Ba3BiN6 in Pm-3; r²SCAN, from the Fermi surface; mean free-carrier plasma frequency ω_pl: 0.89 eV
tetragonal Ir3La5 in #130; r²SCAN, from the Fermi surface; mean free-carrier plasma frequency ω_pl: 1.74 eV